First-principles data

OFR2 run on PbGe5 [Imm2, #44] finished: unit cell volume (Z = 2) = 303.8 Å³
DFT-LDA run on ZnCu7 [Fm-3m, #225] finished: unit cell volume = 357.6 Å³, number of atoms in the cell = 32